formula & symmetry & functional & result \\
\hline
ordered In$_{0.5}$Ga$_{0.5}$Sb & C222, orthorhombic & DFT-PBEsol & mean atomic volume 24.8 Å³ per atom \\
Ca$_{3}$Sb$_{2}$Te$_{2}$S$_{4}$ & R-3m, rhombohedral & DFT-HSE06 & theoretical VBM–CBM gap 1.54 eV \\